DFT results

Compound  Symmetry  Functional  Energy above the convex hull [meV atom⁻¹]  Cohesive energy per atom [eV atom⁻¹]  Density of states at the Fermi level [per eV per atom]  Sommerfeld constant without mass enhancement [mJ/(mol K²)]  ρ<sub>calc</sub> [g/cm³]
tetragonal La<sub>3</sub>GaO  P4/mmm, no. 123  r²SCAN  103  4.92  0.92  10.85  6.84